Formula & Symmetry & Functional & Remark & Result \\
\hline
B2 RuAl & Pm$\bar{3}$m & PBE & - & cell volume V 27.10 Å³; number of atoms in the cell 2; volume per atom 13.55 Å³ \\
PbAlGeH & P3m1 & PBEsol & - & volume of the unit cell (4 atoms) 73.27 Å³; volume per atom 18.32 Å³ \\
ScNpO3 & Pnma & r2SCAN & - & volume of the conventional unit cell 259.6 Å³; number of formula units Z 4; volume per atom 12.98 Å³ \\
Cr$_5$Ge$_3$ & I4/mcm & vdW-DF3-opt2 & - & unit cell volume (32 atoms) 401.0 Å³ \\
RbBiS$_2$ & C2/c & r2SCAN+rVV10 & - & unit cell volume (16 atoms) 514.6 Å³ \\
CuAg$_3$In$_2$ & P2/m & HSE06 & - & cell volume V (Z = 1) 110.0 Å³ \\
ZrWNbC3 & P3m1 & r2SCAN & - & volume of the unit cell (Z = 1) 68.71 Å³; volume per atom 11.45 Å³ \\
Y$_2$VPO$_8$ & I$\bar{4}$m2 & SevenNet-l3i5 (machine-learned potential) & - & unit cell volume 315.4 Å³; number of atoms in the cell 24 \\
CaCd$_7$O$_8$ & P$\bar{6}$m2 & HSE06 & - & unit cell volume 247.0 Å³; number of atoms in the cell 16 \\
Li$_4$VCr$_3$O$_8$ & C2 & PBE+U & - & unit-cell volume (Z = 2) 295.7 Å³ \\
MoSnPtS$_6$ & P3m1 & r2SCAN+rVV10 & - & cell volume 180.2 Å³; number of formula units Z 1 \\
AlIn$_2$LiCl$_6$ & Fm$\bar{3}$m & SevenNet-0 (machine-learned potential) & - & conventional cell volume (Z = 4) 963.8 Å³ \\
Ru$_2$Si & Fm$\bar{3}$m & CHGNet 0.3.0 (machine-learned potential) & - & volume of the unit cell 182.4 Å³; number of atoms in the cell 12 \\
LaSiO$_3$F & P$\bar{6}$2c & HSE06 & - & unit cell volume 473.4 Å³; number of formula units Z 6; volume per atom 13.15 Å³ \\
Ag$_6$InSn & P$\bar{6}$m2 & PBEsol & - & unit cell volume 143.7 Å³; number of atoms in the cell 8 \\
Pb3 S1 Se1 Te1 & P3m1 & PET-OMat-S (machine-learned potential) & doubtful: it relaxed to a cell whose proportions differ from the given one's by over 8% & cell volume 241.1 Å³; number of formula units Z 1; volume per atom 40.19 Å³ \\
body-centered cubic Nb & - & r2SCAN & - & unit cell volume 36.57 Å³; number of atoms in the cell 2 \\
SrLaMgNbO$_6$ & Pc & r2SCAN & - & unit-cell volume (20 atoms) 253.8 Å³ \\
Cs2RbTlF6 & Fm-3m & r2SCAN & - & volume of the conventional unit cell 886.8 Å³; number of atoms in the cell 40 \\
RhSiP & Pmn21 & r2SCAN & - & unit-cell volume (6 atoms) 89.82 Å³ \\
NaYO$_2$ & I4$_1$/amd & r2SCAN & - & cell volume (Z = 4) 215.8 Å³ \\
In$_2$Al$_2$N$_3$As & Cmm2 & LDA & - & unit-cell volume 240.5 Å³; number of formula units Z 2 \\
Hg$_2$Sn & Fm$\bar{3}$m & PET-OMat-S (machine-learned potential) & - & unit cell volume 360.1 Å³; number of formula units Z 4; volume per atom 30.00 Å³ \\
CaSc$_2$O & P4/nmm & r2SCAN & - & unit cell volume 156.0 Å³; number of formula units Z 2 \\
face-centered cubic Ar & - & LDA & - & unit cell volume 120.1 Å³; number of atoms in the cell 4 \\
Al7As4Sb3 & R3m & HISS & - & unit cell volume (hexagonal axes) 1062 Å³; number of formula units Z 3 \\
AgPS & Pnma & WC & - & cell volume V (Z = 4) 242.7 Å³ \\
AgPt & P4/mmm & PET-OMAD-S (machine-learned potential) & - & cell volume (Z = 1) 31.31 Å³ \\
Ag2BaSnS4 & C2/m & r2SCAN & - & cell volume V 377.7 Å³; number of atoms in the cell 16; volume per atom 23.61 Å³ \\
Sc$_3$GeN$_2$ & P$\bar{3}$m1 & r2SCAN & - & volume of the conventional unit cell (Z = 2) 167.6 Å³ \\
YInSe3 & R3m & r2SCAN+rVV10 & - & volume of the conventional unit cell (hexagonal axes, Z = 3) 429.9 Å³; volume per atom 28.66 Å³ \\
HgBO$_2$ & P$\bar{1}$ & r2SCAN+rVV10 & - & volume of the unit cell 233.1 Å³; number of atoms in the cell 16; volume per atom 14.57 Å³ \\